DFT results

According to DFT-PBEsol, tetragonal AgCuCdSiS4 in No. 82 has a unit cell volume (Z = 2) of 319.7 Å³.

According to DFT (LDA), tetragonal CoNi3Si8 in No. 123 has a unit cell volume of 151.0 Å³ and a number of formula units Z of 1.

At the DFT-r2SCAN level, orthorhombic CdZnSeS in No. 25 shows a unit cell volume (4 atoms) of 95.72 Å³.

At the BEEF-vdW level, t-HfO2 shows a unit-cell volume of 68.17 Å³ and a number of formula units Z of 2.

According to DFT-r2SCAN, W2Ni6Mg3Zn in I4mm has a cell volume of 312.2 Å³ and a number of formula units Z of 2.

At the r²SCAN+rVV10 level, NaTaWN4 in P-1 shows a cell volume (Z = 4) of 368.8 Å³.

At the DFT-PBEsol level, monoclinic TiAu9 in No. 12 shows a unit cell volume of 336.4 Å³ and a number of atoms in the cell of 20.

According to r²SCAN+U, tetragonal CuNiO2 in No. 141 has a cell volume V of 150.2 Å³ and a number of formula units Z of 4.

At the DFT-HSE06 level, MgCd2ZnO4 in Imma shows a unit cell volume of 360.3 Å³ and a number of formula units Z of 4.

At the DFT-r2SCAN level, orthorhombic In3Ge2 in No. 63 shows a unit cell volume (20 atoms) of 511.2 Å³.

According to DFT-r2SCAN, rhombohedral Al2Hf3N5 in No. 160 has a volume of the conventional unit cell (hexagonal axes, 30 atoms) of 339.9 Å³.

At the rVV10 level, trigonal HfNbSe3Te in No. 156 shows a unit-cell volume (Z = 1) of 153.1 Å³.

At the DFT-r2SCAN level, orthorhombic TiNb3B4 in No. 25 shows a conventional cell volume (Z = 1) of 89.62 Å³.

At the DFT-HSE06 level, rhombohedral AuScO2 in No. 166 shows a unit cell volume (hexagonal axes, 12 atoms) of 165.9 Å³.

At the HSEsol level, orthorhombic NaCaBr5 in No. 62 shows a cell volume of 949.2 Å³ and a number of atoms in the cell of 28.

According to DFT-PBE, R8 Si has a unit-cell volume (hexagonal axes, 24 atoms) of 438.9 Å³ and a volume per atom of 18.29 Å³.

According to PET-OMat-S (machine-learned potential), cubic Co8SiGe3 in No. 221 has a cell volume V of 157.3 Å³, a number of formula units Z of 1 and a volume per atom of 13.11 Å³.

At the DFT-r2SCAN level, tetragonal ReRu2Ir5 in No. 123 shows a unit cell volume (Z = 1) of 112.5 Å³.

According to BEEF-vdW, orthorhombic YbSnSb in No. 63 has a volume of the unit cell of 330.5 Å³, a number of atoms in the cell of 12 and a volume per atom of 27.54 Å³.

At the MACE-MPA-0 (machine-learned potential) level, tetragonal GeSiS4 in No. 82 shows a unit cell volume (12 atoms) of 291.4 Å³.

At the DFT-PBEsol level, MgCdTe2 in P-4m2 shows a conventional cell volume of 137.4 Å³ and a number of atoms in the cell of 4.

At the DFT-r2SCAN level, monoclinic Lu(SeO3)F in No. 11 shows a unit cell volume of 191.5 Å³, a number of atoms in the cell of 12 and a volume per atom of 15.96 Å³.

At the DFT-r2SCAN level, Cd2HgZnSe3S in Pmm2 shows a volume of the conventional unit cell of 211.1 Å³ and a number of formula units Z of 1.

At the revTPSS level, cubic ScNi in No. 221 shows a unit cell volume of 30.66 Å³ and a number of atoms in the cell of 2.

According to DFT-r2SCAN, chalcopyrite MgGeAs2 has a unit-cell volume (16 atoms) of 394.2 Å³.

At the DFT-r2SCAN level, rhombohedral Ba3Pd2Ag7 in No. 166 shows a unit cell volume (hexagonal axes) of 840.2 Å³, a number of formula units Z of 3 and a volume per atom of 23.34 Å³.

According to PET-MAD-S 1.6 (machine-learned potential), monoclinic Ba3Pb2SnS6 in No. 5 has a unit-cell volume (24 atoms) of 725.3 Å³ and a volume per atom of 30.22 Å³.

At the optB88-vdW level, monoclinic Pb3Si3N8 in No. 6 shows a cell volume V (14 atoms) of 198.9 Å³.

At the vdW-DF2 level, monoclinic VPtTe4 in No. 10 shows a unit-cell volume of 181.9 Å³ and a number of atoms in the cell of 6.

According to DFT-r2SCAN, monoclinic Ni2GaS3 in No. 9 has a cell volume V of 425.0 Å³ and a number of atoms in the cell of 24.

According to DFT-HSE06, monoclinic Ni3Ag6InSb in No. 8 has a volume of the conventional unit cell of 359.8 Å³ and a number of atoms in the cell of 22.

According to r²SCAN+U, monoclinic La2MgTiO6 in No. 14 has a unit-cell volume (20 atoms) of 244.6 Å³.